Calculations on ZrNb2C3 (I4/mmm) (spin-orbit: if heavy) with anisotropic Eliashberg theory in r2SCAN yield a superconducting temperature by anisotropic Eliashberg theory in r2SCAN, with any correction for spin-orbit coupling of 14.8 K.